DFT results

r2SCAN gives tetragonal MgRhTi [P4/nmm, #129] a dNN(Ti–Rh) of 2.59 angstrom and a dNN(Mg–Rh) of 2.76 angstrom.

r2SCAN gives monoclinic F5LiSi [C2/c, #15] a dNN(Si–F) of 1.65 angstrom and a dNN(Li–F) of 1.84 angstrom.

r2SCAN+rVV10 predicts that CsLaCl4 [Pnma] has a dNN(La–Cl) of 2.87 angstrom and a dNN(Cs–Cl) of 3.32 angstrom.

r2SCAN+U+rVV10 predicts that trigonal I6LiMn2 [P-31m, #162] has a dNN(Mn–I) of 2.87 angstrom and a dNN(Li–I) of 2.93 angstrom.

r2SCAN gives orthorhombic S3UY [Pnma, #62] a dNN(Y–S) of 2.74 angstrom and a dNN(U–S) of 2.79 angstrom.

r2SCAN+U gives tetragonal CoGeNiO4 [P4122, #91] a dNN(Ge–O) of 1.86 angstrom, a dNN(Co–O) of 1.97 angstrom and a dNN(Ni–O) of 2.04 angstrom.

r2SCAN gives NdFeSi [P4/nmm] a dNN(Fe–Si) of 2.42 angstrom and a dNN(Nd–Fe) of 3.03 angstrom.

r2SCAN predicts that tetragonal In2Ir5Sn5 [I4mm, #107] has a dNN(Ir–Sn) of 2.58 angstrom and a dNN(Ir–In) of 2.74 angstrom.

r2SCAN gives orthorhombic B4Eu2Rh5 [Fmmm, #69] a dNN(Rh–B) of 2.12 angstrom and a dNN(Eu–B) of 3.02 angstrom.

r2SCAN predicts that CsZn2AsH2 [Cmcm] has a dNN(Zn–H) of 1.75 angstrom, a dNN(Zn–As) of 2.53 angstrom and a dNN(Cs–H) of 3.47 angstrom.

r2SCAN+rVV10 predicts that monoclinic C12H14CaN4O8 [C2/c, #15] has a dNN(O–H) of 0.99 angstrom, a dNN(C–H) of 1.08 angstrom, a dNN(O–N) of 1.25 angstrom, a dNN(C–N) of 1.34 angstrom and a dNN(Ca–O) of 2.35 angstrom.

r2SCAN predicts that orthorhombic Al3Sc3Zn [Imm2, #44] has a dNN(Zn–Al) of 2.50 angstrom, a shortest Al–Al bond length of 2.60 angstrom, a dNN(Sc–Al) of 2.93 angstrom and a dNN(Sc–Zn) of 2.93 angstrom.